[HSE06] Sc5GaN6 (space group Pmmm): unit-cell volume = 132.1 Å³, number of atoms in the cell = 12
[r2SCAN] Ta4CrMn (space group P4/mmm): unit cell volume (Z = 1) = 94.05 Å³, volume per atom = 15.67 Å³
[HSE06] ordered In0.5Al0.5N (space group Pna2_1): cell volume = 202.2 Å³, number of atoms in the cell = 16
[MACE-MPA-0 (machine-learned potential)] SnGeSiO6 (space group P2): unit-cell volume = 158.4 Å³, number of atoms in the cell = 9
[PBE] RbAgO (space group I4/mmm): volume of the unit cell = 614.8 Å³, number of atoms in the cell = 24
[r²SCAN+rVV10] Ag2Se (space group Pnma): cell volume = 239.3 Å³, number of formula units Z = 4
[r2SCAN] GdPtSn (space group Pnma): unit cell volume = 266.8 Å³, number of formula units Z = 4
[HSE06] ScCr2AlO6 (space group R3): volume of the conventional unit cell (hexagonal axes) = 294.5 Å³, number of atoms in the cell = 30, volume per atom = 9.818 Å³
[SevenNet-0 (machine-learned potential)] body-centered cubic Li: unit cell volume = 40.29 Å³, number of atoms in the cell = 2, volume per atom = 20.14 Å³
[r2SCAN] K2(NO2)(NO3) (space group P1): cell volume V = 149.8 Å³, number of formula units Z = 1, volume per atom = 16.65 Å³
[r²SCAN+D4] As4S4 (space group C2/c): unit cell volume = 813.1 Å³, number of atoms in the cell = 32
[r2SCAN] In3GaAs3P (space group R3m): conventional cell volume (hexagonal axes, 24 atoms) = 633.7 Å³, volume per atom = 26.40 Å³
[PBEsol] Fe6CoNiB8 (space group Pm): cell volume = 123.2 Å³, number of formula units Z = 1, volume per atom = 7.698 Å³
[r2SCAN] Sr6O5(O2) (space group P4/nmm): unit cell volume (26 atoms) = 429.5 Å³
[r2SCAN] BaCrS2 (space group P4/nmm): volume of the conventional unit cell = 194.8 Å³, number of atoms in the cell = 8, volume per atom = 24.35 Å³
[LDA] La2Se3 (space group P-3m1): unit cell volume (Z = 1) = 140.3 Å³
[HSE06] CaFe2Si2 (space group Fmmm) (remark: doubtful): conventional cell volume = 335.5 Å³, number of formula units Z = 4, volume per atom = 16.78 Å³
[r2SCAN] TmCuO2 (space group R-3m): volume of the unit cell (hexagonal axes) = 174.6 Å³, number of atoms in the cell = 12, volume per atom = 14.55 Å³
[HSE06] TaIrGe (space group P-42m): volume of the conventional unit cell = 217.8 Å³, number of formula units Z = 4
[SevenNet-0 (machine-learned potential)] body-centered cubic Mo: volume of the conventional unit cell = 31.78 Å³, number of atoms in the cell = 2
[PBE] SrCu2P2O6 (space group I4/mcm): cell volume = 660.2 Å³, number of formula units Z = 4
[PBEsol] Cu4B4TeSSe6 (space group P1): cell volume V (16 atoms) = 267.8 Å³, volume per atom = 16.74 Å³
[r²SCAN-L] BaYCuNiO5 (space group P4mm): unit cell volume (9 atoms) = 110.2 Å³
[optB86b-vdW] CuAu7(SeO3)8 (space group P-1): unit cell volume = 623.6 Å³, number of formula units Z = 1
[PBEsol] BaNiGe2 (space group P2_1/m): conventional cell volume = 167.9 Å³, number of atoms in the cell = 8
[MACE-MPA-0 (machine-learned potential)] Al2PAs (space group P-4m2): conventional cell volume = 175.9 Å³, number of formula units Z = 2
[SevenNet-l3i5 (machine-learned potential)] Sr2Y3ScO8 (space group Pmn2_1): cell volume = 403.9 Å³, number of formula units Z = 2, volume per atom = 14.43 Å³
[rev-vdW-DF2] HfSe2 (space group P6_3/mmc): volume of the unit cell = 151.8 Å³, number of atoms in the cell = 6
[PBE] antiferrodistortive SrTiO3: cell volume = 243.0 Å³, number of atoms in the cell = 20
[r²SCAN+rVV10] CsNa2PS4 (space group Pmn2_1): cell volume V (16 atoms) = 411.0 Å³
[r2SCAN] Ta2ON2 (space group P-4m2): unit cell volume (Z = 1) = 50.80 Å³
[r2SCAN] AcHg2F8 (space group I422): volume of the conventional unit cell (22 atoms) = 383.5 Å³